Computed values

Mg2YPd4Al (space group R-3m), (10-10) surface, 3.9 Å film by DFT (r2SCAN) → average nearest-neighbor distance 2.569 Å, z_max − z_min of the slab's atomic positions 3.350 Å, shortest interatomic distance 2.373 Å
Mn3Co5Ni2 (space group P4/mmm, tetragonal), (110)-oriented surface, 3.4-Å-thick slab by DFT-PBEsol (remark: not the ground state) → average nearest-neighbor distance 2.364 Å, z_max − z_min of the slab's atomic positions 2.206 Å, shortest interatomic distance 2.309 Å